orthorhombic Ru3GaAl2 (Cmmm) was studied in r2SCAN, where its energy above the convex hull equals 0.0 meV per atom, its cohesion energy equals 5.41 eV/atom, its D(EF) equals 0.81 per eV per atom, its unrenormalized Sommerfeld coefficient γ0 equals 11.46 mJ/(mol K²) and its volumetric mass density equals 8.87 g/cm^3.
Within r2SCAN+rVV10, a-Ge27S73 (remark: a learned potential made the glass) is found to have a vibrational entropy at room temperature of 3.70 k_B per atom and a ZPVE of 43.5 meV per atom.